{"compound": "tetragonal Ag4Au4Al", "space_group": "I4/mmm", "method": "DFT-r2SCAN", "main component Vzz of the EFG tensor at Ag [×10²¹ V/m²]": 0.92}
{"compound": "tetragonal La2MgCoSb", "space_group": "P4/mmm", "method": "r2SCAN+rVV10", "main component Vzz of the EFG tensor at La [×10²¹ V/m²]": 19.4, "asymmetry parameter of the electric field gradient at La": 0.76, "La quadrupolar coupling constant CQ (absolute value) [MHz]": 96.7, "highest nuclear quadrupole resonance frequency of lanthanum [MHz]": 19.5, "main component Vzz of the EFG tensor at Mg [×10²¹ V/m²]": -5.09, "asymmetry parameter of the electric field gradient at Mg": 0.00}